When YScAsSe (No. 160) is calculated with DFT-r2SCAN, the E_hull is 84 meV/atom, the atomization energy per atom is 5.18 eV atom⁻¹, the N(EF) is 0.59 per eV per atom, the bare Sommerfeld coefficient is 5.52 mJ/(mol K²) and the ρ is 5.27 g/cm3.
When SrRh12B6 (No. 166) is calculated with DFT-r2SCAN, the E_hull is 15 meV/atom, the atomization energy per atom is 5.87 eV atom⁻¹, the N(EF) is 0.77 per eV per atom, the bare Sommerfeld coefficient is 34.6 mJ/(mol K²) and the ρ is 9.58 g/cm3.
When Hf3Mn2Zn (No. 123) is calculated with DFT-r2SCAN, the E_hull is 104 meV/atom, the atomization energy per atom is 4.60 eV atom⁻¹, the N(EF) is 1.05 per eV per atom, the bare Sommerfeld coefficient is 14.82 mJ/(mol K²), the ρ is 11.16 g/cm3 and the E_form (SOC) is -0.101 eV atom⁻¹.
When Cu6Se2S (No. 12) is calculated with DFT-r2SCAN, the E_hull is 86 meV/atom, the atomization energy per atom is 3.58 eV atom⁻¹, the N(EF) is 0.11 per eV per atom, the bare Sommerfeld coefficient is 2.34 mJ/(mol K²) and the ρ is 6.11 g/cm3.
We ran DFT-r2SCAN on CaMgAu2Al (I-4m2) and found that its E_hull is 34 meV/atom, its atomization energy per atom is 3.51 eV atom⁻¹, its N(EF) is 0.49 per eV per atom, its bare Sommerfeld coefficient is 5.75 mJ/(mol K²), its ρ is 7.62 g/cm3 and its E_form (SOC) is -0.685 eV atom⁻¹.
When Pt2Zn3Sn2 (No. 194) is calculated with DFT-r2SCAN, the E_hull is 0.0 meV/atom, the atomization energy per atom is 3.66 eV atom⁻¹, the N(EF) is 0.25 per eV per atom, the bare Sommerfeld coefficient is 4.13 mJ/(mol K²), the ρ is 10.77 g/cm3 and the E_form (SOC) is -0.458 eV atom⁻¹.
We ran DFT-r2SCAN on YIr3Zn2 (P6/mmm) and found that its E_hull is 126 meV/atom, its atomization energy per atom is 5.20 eV atom⁻¹, its N(EF) is 0.77 per eV per atom, its bare Sommerfeld coefficient is 10.86 mJ/(mol K²), its ρ is 13.14 g/cm3 and its E_form (SOC) is -0.468 eV atom⁻¹.
We ran r2SCAN+rVV10 on Ti3VSe8 (No. 166) and found that its E_hull is 22 meV/atom, its atomization energy per atom is 4.61 eV atom⁻¹, its N(EF) is 0.32 per eV per atom, its bare Sommerfeld coefficient is 9.2 mJ/(mol K²) and its ρ is 5.13 g/cm3.
We ran DFT-r2SCAN on ZnGa6Al12 (No. 148) and found that its E_hull is 116 meV/atom, its atomization energy per atom is 3.13 eV atom⁻¹, its N(EF) is 0.36 per eV per atom, its bare Sommerfeld coefficient is 16.1 mJ/(mol K²) and its ρ is 4.07 g/cm3.
We ran DFT-r2SCAN on Li4CuZnGa2 (No. 115) and found that its E_hull is 1 meV/atom, its atomization energy per atom is 2.46 eV atom⁻¹, its N(EF) is 0.26 per eV per atom, its bare Sommerfeld coefficient is 4.96 mJ/(mol K²) and its ρ is 4.48 g/cm3.
When V8Al4CN3 (No. 164) is calculated with DFT-r2SCAN, the E_hull is 28 meV/atom, the atomization energy per atom is 5.42 eV atom⁻¹, the N(EF) is 0.56 per eV per atom, the bare Sommerfeld coefficient is 21.0 mJ/(mol K²) and the ρ is 5.07 g/cm3.
We ran r2SCAN+rVV10 on CoS (No. 12) and found that its E_hull is 145 meV/atom, its atomization energy per atom is 4.38 eV atom⁻¹, its N(EF) is 0.46 per eV per atom, its bare Sommerfeld coefficient is 2.14 mJ/(mol K²) and its ρ is 4.56 g/cm3. Experiment gives CoS (P63/mmc) a cohesive energy of 4.1 eV per atom. Experiment gives CoS (amorphous) a density of 5.45 g/cm³.
When Ba2Pd6ZnSi (No. 166) is calculated with DFT-r2SCAN, the E_hull is 65 meV/atom, the atomization energy per atom is 4.09 eV atom⁻¹, the N(EF) is 0.08 per eV per atom, the bare Sommerfeld coefficient is 1.9 mJ/(mol K²) and the ρ is 7.89 g/cm3.
We ran DFT-r2SCAN on La3Ni7Pd2 (No. 166) and found that its E_hull is 70 meV/atom, its atomization energy per atom is 4.73 eV atom⁻¹, its N(EF) is 0.73 per eV per atom, its bare Sommerfeld coefficient is 20.5 mJ/(mol K²) and its ρ is 9.04 g/cm3.
We ran DFT-r2SCAN on Y3Ru2Hg (No. 123) and found that its E_hull is 0.0 meV/atom, its atomization energy per atom is 4.68 eV atom⁻¹, its N(EF) is 0.58 per eV per atom, its bare Sommerfeld coefficient is 8.16 mJ/(mol K²), its ρ is 8.60 g/cm3 and its E_form (SOC) is -0.470 eV atom⁻¹.
We ran DFT-r2SCAN on Rh2MoO6 (No. 136) and found that its E_hull is 0.0 meV/atom, its atomization energy per atom is 5.16 eV atom⁻¹, its N(EF) is 0.27 per eV per atom, its bare Sommerfeld coefficient is 5.76 mJ/(mol K²) and its ρ is 6.85 g/cm3.
When Zr3InN (No. 127) is calculated with DFT-r2SCAN, the E_hull is 67 meV/atom, the atomization energy per atom is 5.84 eV atom⁻¹, the N(EF) is 0.47 per eV per atom, the bare Sommerfeld coefficient is 5.55 mJ/(mol K²) and the ρ is 7.28 g/cm3.
We ran DFT-r2SCAN on Ba2ZnGe2 (C2/m) and found that its E_hull is 75 meV/atom, its atomization energy per atom is 3.23 eV atom⁻¹, its N(EF) is 0.43 per eV per atom, its bare Sommerfeld coefficient is 5.00 mJ/(mol K²) and its ρ is 5.43 g/cm3.
When FeNiAl2 (No. 225) is calculated with DFT-r2SCAN, the E_hull is 37 meV/atom, the atomization energy per atom is 4.57 eV atom⁻¹, the N(EF) is 0.31 per eV per atom, the bare Sommerfeld coefficient is 2.88 mJ/(mol K²) and the ρ is 5.91 g/cm3.
We ran r2SCAN+rVV10 on Yb3P2S8 (No. 164) and found that its E_hull is 101 meV/atom, its atomization energy per atom is 4.23 eV atom⁻¹, its N(EF) is 0.50 per eV per atom, its bare Sommerfeld coefficient is 15.5 mJ/(mol K²), its ρ is 4.04 g/cm3 and its E_form (SOC) is -1.268 eV atom⁻¹.
We ran DFT-r2SCAN on IrCuZn (No. 12) and found that its E_hull is 98 meV/atom, its atomization energy per atom is 4.23 eV atom⁻¹, its N(EF) is 0.38 per eV per atom, its bare Sommerfeld coefficient is 2.67 mJ/(mol K²), its ρ is 13.55 g/cm3 and its E_form (SOC) is -0.063 eV atom⁻¹.
When MnFe4Pt15 (No. 123) is calculated with DFT-r2SCAN, the E_hull is 2 meV/atom, the atomization energy per atom is 5.70 eV atom⁻¹, the N(EF) is 0.76 per eV per atom, the bare Sommerfeld coefficient is 36.0 mJ/(mol K²), the ρ is 18.08 g/cm3 and the E_form (SOC) is -0.321 eV atom⁻¹.
We ran DFT-r2SCAN on NbRhIrZn (No. 216) and found that its E_hull is 72 meV/atom, its atomization energy per atom is 5.63 eV atom⁻¹, its N(EF) is 0.62 per eV per atom, its bare Sommerfeld coefficient is 5.88 mJ/(mol K²), its ρ is 12.67 g/cm3 and its E_form (SOC) is -0.508 eV atom⁻¹.
We ran r2SCAN+rVV10 on Ni3GaTe2 (P63/mmc) and found that its E_hull is 0.0 meV/atom, its atomization energy per atom is 4.11 eV atom⁻¹, its N(EF) is 0.61 per eV per atom, its bare Sommerfeld coefficient is 8.64 mJ/(mol K²), its ρ is 7.68 g/cm3 and its E_form (SOC) is -0.306 eV atom⁻¹.
We ran DFT-r2SCAN on VAl12 (No. 204) and found that its E_hull is 35 meV/atom, its atomization energy per atom is 3.74 eV atom⁻¹, its N(EF) is 0.43 per eV per atom, its bare Sommerfeld coefficient is 13.3 mJ/(mol K²) and its ρ is 2.92 g/cm3.
When La3Au2Zn2Si4 (No. 71) is calculated with DFT-r2SCAN, the E_hull is 3 meV/atom, the atomization energy per atom is 4.43 eV atom⁻¹, the N(EF) is 0.40 per eV per atom, the bare Sommerfeld coefficient is 10.3 mJ/(mol K²), the ρ is 7.53 g/cm3 and the E_form (SOC) is -0.790 eV atom⁻¹.
We ran DFT-r2SCAN on Pu2TeF3 (C2/m) and found that its E_hull is 37 meV/atom, its atomization energy per atom is 5.15 eV atom⁻¹, its N(EF) is 0.55 per eV per atom, its bare Sommerfeld coefficient is 7.86 mJ/(mol K²), its ρ is 9.60 g/cm3 and its E_form (SOC) is -3.185 eV atom⁻¹.
We ran r2SCAN+rVV10 on Sr2Pd4InBi3 (No. 115) and found that its E_hull is 50 meV/atom, its atomization energy per atom is 3.84 eV atom⁻¹, its N(EF) is 0.51 per eV per atom, its bare Sommerfeld coefficient is 12.1 mJ/(mol K²), its ρ is 9.12 g/cm3 and its E_form (SOC) is -0.611 eV atom⁻¹.
When SrPtZn6 (P4/mmm) is calculated with DFT-r2SCAN, the E_hull is 117 meV/atom, the atomization energy per atom is 2.33 eV atom⁻¹, the N(EF) is 0.45 per eV per atom, the bare Sommerfeld coefficient is 8.56 mJ/(mol K²), the ρ is 7.42 g/cm3 and the E_form (SOC) is -0.285 eV atom⁻¹.
When Ba3BiSn2O9 (P-3m1) is calculated with DFT-r2SCAN, the E_hull is 23 meV/atom, the atomization energy per atom is 4.98 eV atom⁻¹, the N(EF) is 0.08 per eV per atom, the bare Sommerfeld coefficient is 2.9 mJ/(mol K²), the ρ is 7.41 g/cm3 and the E_form (SOC) is -2.247 eV atom⁻¹.
When Sc5Mg4Ni (No. 123) is calculated with DFT-r2SCAN, the E_hull is 24 meV/atom, the atomization energy per atom is 3.28 eV atom⁻¹, the N(EF) is 0.79 per eV per atom, the bare Sommerfeld coefficient is 18.6 mJ/(mol K²) and the ρ is 2.90 g/cm3.
We ran DFT-r2SCAN on ErMnNi4 (No. 216) and found that its E_hull is 8 meV/atom, its N(EF) is 0.82 per eV per atom, its bare Sommerfeld coefficient is 11.52 mJ/(mol K²), its ρ is 9.48 g/cm3 and its total mag. moment w/o 4f contribution is 5.62 μB per formula unit.